Computed values

At the rVV10 level, VNb$_2$WSe$_8$ (space group Pmm2) shows a volume of the conventional unit cell of 266.1 Å³ and a number of atoms in the cell of 12.
According to r²SCAN, PdPtGe (space group Pnma) has a unit cell volume (12 atoms) of 198.1 Å³.
According to r²SCAN+rVV10, antiperovskite Sc$_3$BPb has a unit cell volume (Z = 1) of 101.8 Å³.
At the r²SCAN level, SnO$_2$ (stannic oxide) (space group Fd$\bar{3}$m) shows a unit cell volume (Z = 16) of 715.5 Å³.
At the r²SCAN+rVV10 level, Na$_4$In$_3$SbSe$_8$ (space group R$\bar{3}$m) shows a volume of the unit cell (hexagonal axes, 48 atoms) of 1157 Å³.
According to GGA-PBEsol, Cd₄SeSTe₂ (space group Aem2) has a unit cell volume of 963.2 Å³, a number of formula units Z of 4 and a volume per atom of 30.10 Å³.
According to GGA-PBEsol, ordered LiTa$_{0.5}$Nb$_{0.5}$O$_3$ (space group R3) has a conventional cell volume (hexagonal axes) of 317.0 Å³ and a number of atoms in the cell of 30.
At the rev-vdW-DF2 level, N (elemental nitrogen) (space group P6$_3$/mmc) (remark: doubtful: two programs disagree under rev-vdW-DF2) shows a volume of the unit cell of 85.86 Å³ and a number of atoms in the cell of 4.